Simulation summary

1. VAgCs2S4 in Fddd: revPBE+D3 volume of the conventional unit cell 1958 Å³, number of atoms in the cell 64
2. villiaumite (NaF): DFT-PBEsol volume of the conventional unit cell (8 atoms) 99.12 Å³, volume per atom 12.39 Å³
3. HgLiRbS2 in I-4m2: r²SCAN+rVV10 volume of the conventional unit cell (Z = 2) 237.8 Å³
4. Cu2Ba2AsP in P-6m2: DFT (r2SCAN) volume of the conventional unit cell 145.4 Å³, number of formula units Z 1
5. MgTa2Mn in P4/mmm: DFT (r2SCAN) volume of the conventional unit cell (Z = 3) 211.1 Å³
6. GaInAlN3 in P4mm: DFT-PBEsol volume of the conventional unit cell (Z = 2) 130.8 Å³
7. Sr2OS in R-3m: PET-OMat-S (machine-learned potential) volume of the conventional unit cell (hexagonal axes, 12 atoms) 268.1 Å³
8. Ru7Cr3 in C2/m: SevenNet-0 (machine-learned potential) volume of the conventional unit cell 267.6 Å³, number of formula units Z 2, volume per atom 13.38 Å³